| Compound | Symmetry | Theory | Result |
|---|---|---|---|
| orthorhombic Ba3Al2As4 | Pnma | r2SCAN+rVV10 | first-neighbor distance r(Al–As) 2.46 Å; first-neighbor distance r(Ba–As) 3.21 Å |
| α-Cu7PSe6 | - | r2SCAN | distance to the convex hull 66 meV/atom; atomization energy per atom 3.40 eV atom⁻¹; ρ 6.12 g cm⁻³ |